Calculated properties

r²SCAN gives H$_{6}$Na$_{2}$O$_{10}$STe (Cc) a unit cell volume (Z = 4) of 848.0 Å³.
HSE06 predicts that V2BC (Amm2) has a unit cell volume (Z = 2) of 67.08 Å³.
r²SCAN predicts that Ga$_{2}$Si$_{2}$Sr (P$\bar{3}$m1) has a unit cell volume of 112.0 Å³ and a number of formula units Z of 1.
PET-OMat-S (machine-learned potential) predicts that CePd2Zn3 (P6/mmm) has a unit cell volume of 107.7 Å³ and a number of formula units Z of 1.
MACE-MPA-0 (machine-learned potential) gives MgZnSn2O6 (R3) a cell volume V (hexagonal axes, 30 atoms) of 353.8 Å³.
HSE06 gives CuO$_{4}$Rh$_{2}$ (I4$_{1}$/amd) a unit cell volume (28 atoms) of 300.7 Å³ and a volume per atom of 10.74 Å³.
r2SCAN+rVV10 gives Ba$_{4}$ClN$_{2}$ (R$\bar{3}$m) a conventional cell volume (hexagonal axes) of 640.3 Å³, a number of formula units Z of 3 and a volume per atom of 30.49 Å³.
SevenNet-0 (machine-learned potential) gives GeHfO$_{6}$Zr (P3m1) a unit-cell volume of 95.22 Å³ and a number of atoms in the cell of 9.
revTPSS predicts that Ba$_{3}$Bi$_{2}$O$_{9}$Te (P$\bar{3}$c1) has a volume of the unit cell (Z = 2) of 495.6 Å³.
r²SCAN predicts that strontium metaniobate (C2/m) has a volume of the conventional unit cell (Z = 2) of 265.0 Å³.
PET-OMat-S (machine-learned potential) gives NbCr3C4 (Fmm2) a unit cell volume of 292.1 Å³, a number of formula units Z of 4 and a volume per atom of 9.129 Å³.
r²SCAN predicts that Fe$_{2}$Ga$_{3}$PtU$_{3}$ (P$\bar{6}$) (remark: doubtful: the cell isn't fully relaxed) has a unit-cell volume of 163.1 Å³ and a number of atoms in the cell of 9.
r²SCAN gives N$_{2}$ThY (R$\bar{3}$m) a volume of the conventional unit cell (hexagonal axes, Z = 3) of 192.4 Å³.
r²SCAN predicts that Ta5Si3B (P63/mcm) has a cell volume (Z = 2) of 261.5 Å³.
PET-OMat-S (machine-learned potential) predicts that CuO$_{8}$W$_{2}$Y (P$\bar{1}$) has a unit cell volume of 162.0 Å³, a number of atoms in the cell of 12 and a volume per atom of 13.50 Å³.
r2SCAN+rVV10 gives AgTe$_{3}$Y$_{4}$ (Cmmm) a unit cell volume of 454.1 Å³ and a number of atoms in the cell of 16.
MACE-MPA-0 (machine-learned potential) gives PtRu (P4/mmm) a cell volume V (Z = 1) of 29.27 Å³.
r²SCAN gives Eu$_{3}$IrO$_{7}$ (Cmcm) a unit cell volume of 586.5 Å³ and a number of formula units Z of 4.
r²SCAN gives metallic lithium (Im$\bar{3}$m) a unit-cell volume (2 atoms) of 42.04 Å³.
rigid-ion Morse (force field) predicts that NiCr2O4 (Fd-3m) has a cell volume of 587.9 Å³, a number of atoms in the cell of 56 and a volume per atom of 10.50 Å³.
r2SCAN+U predicts that LiMgO$_{6}$OsTi (R3) has a unit cell volume (hexagonal axes) of 303.9 Å³ and a number of formula units Z of 3.
r2SCAN+rVV10 predicts that NdNiSi (P4/nmm) has a cell volume of 113.4 Å³ and a number of formula units Z of 2.
r2SCAN+U predicts that Ag3Mo3F22 (P4/m) has a unit-cell volume (Z = 1) of 479.4 Å³.
GFN1-xTB (tight binding) predicts that W3MoS5TeSe2 (Pm) (remark: doubtful: it relaxed to a cell whose proportions differ from the given one's by over 8%) has a conventional cell volume (12 atoms) of 215.1 Å³.
PET-OMat-S (machine-learned potential) predicts that Ga$_{3}$IrLa (Fmm2) has a cell volume V of 406.2 Å³ and a number of formula units Z of 4.
MS-PBEl gives Cu$_{3}$In$_{4}$Ti (P4/mmm) a cell volume V of 138.7 Å³, a number of formula units Z of 1 and a volume per atom of 17.34 Å³.
PBEsol predicts that CrO$_{4}$Zn$_{2}$ (C2/c) has a unit-cell volume of 392.7 Å³, a number of formula units Z of 4 and a volume per atom of 14.03 Å³.
PET-MAD-S 1.6 (machine-learned potential) predicts that Cs2LiGaH5F (Cm) has a volume of the unit cell of 349.9 Å³ and a number of atoms in the cell of 20.
HSE06 gives Ca$_{4}$O$_{19}$Ta$_{6}$ (I23) a unit cell volume (58 atoms) of 796.9 Å³.
B3LYP gives CsKH2 (R3m) a cell volume V (hexagonal axes, 12 atoms) of 340.6 Å³.
HSE06 gives FePt2Ni (C2/m) a unit-cell volume of 110.2 Å³ and a number of atoms in the cell of 8.
LDA predicts that Cd$_{2}$MgTe$_{4}$Zn (P$\bar{4}$2m) has a unit cell volume of 252.9 Å³ and a number of atoms in the cell of 8.